Formula, Symmetry, Case, measured, Functional, Remark, Result
Mg2CdGeO4, No. 8, -, -, DFT-r2SCAN, doubtful, harmonic average of the effective mass of holes over crystal directions 1.830 mₑ
SrCaPd2O6, No. 38, -, -, DFT (LDA), -, harmonic average of the effective mass of holes over crystal directions 2.132 mₑ
SrPbWMoO8, No. 82, -, -, mBJ, -, harmonic average of the effective mass of holes over crystal directions 2.056 mₑ
nickel pyrovanadate (Ni2V2O7), No. 15, -, -, DFT-HSE06, not the ground state; doubtful, harmonic average of the effective mass of holes over crystal directions 2.174 mₑ
K3SeO4F, No. 215, using the K3TeO4F cell parameters, -, HSEsol, doubtful, harmonic average of the effective mass of holes over crystal directions 6.052 mₑ
Fr2MnCdBrCl5, No. 8, -, -, DFT-r2SCAN, doubtful, harmonic average of the effective mass of holes over crystal directions 3.053 mₑ
C4Cl4S3, No. 2, -, -, EV93, doubtful, harmonic average of the effective mass of holes over crystal directions 4.940 mₑ
In2GaAl2Sb5, I-4m2, -, -, DFT-PBEsol, doubtful: the gap is so narrow that the bands may be inverted, harmonic average of the effective mass of holes over crystal directions 0.058 mₑ
CaPbTe2, No. 123, -, -, DFT-r2SCAN, -, harmonic average of the effective mass of holes over crystal directions 0.143 mₑ; median photon energy hν for optical transitions 2.672 eV
Rh2O3(II)-type indium sesquioxide, -, shear strain of +3.6% between the [001] and [010] directions, -, DFT (LDA), doubtful, harmonic average of the effective mass of holes over crystal directions 2.010 mₑ
Ba4SSe3, No. 123, -, -, GLLB-SC, -, harmonic average of the effective mass of holes over crystal directions 0.611 mₑ
wurtzite zinc(II) selenide, No. 186, +3% axial strain in the [11-20] direction, "unstrained ZnSe (zincblende, F-43m): hole mass 0.6 m_e (300 K)", GLLB-SC, -, harmonic average of the effective mass of holes over crystal directions 0.348 mₑ
C4H3N3, No. 7, +4.5% axial strain in the [001] direction, -, DFT (LDA), -, harmonic average of the effective mass of holes over crystal directions 4.210 mₑ; E(ε) − E(0) 3.933 meV atom⁻¹; uniaxial stress (tension positive) 2.581 GPa
NaBe4As3, No. 166, -, -, DFT-r2SCAN, -, harmonic average of the effective mass of holes over crystal directions 0.337 mₑ
NaCd2GaO4, No. 121, -, -, DFT-PBEsol, -, harmonic average of the effective mass of holes over crystal directions 0.584 mₑ; VRH shear modulus G 20.93 GPa; polycrystalline Young's modulus (Hill) 57.86 GPa; elastic tensor component C11 132.0 GPa; elastic tensor component C12 78.27 GPa
silicon diselenide (SiSe2), No. 164, +0.75% (0001) biaxial strain, -, r2SCAN+D3(BJ), -, harmonic average of the effective mass of holes over crystal directions 0.382 mₑ; E(ε) − E(0) 1.524 meV atom⁻¹; mean in-plane normal stress in the tension-positive convention 1.492 GPa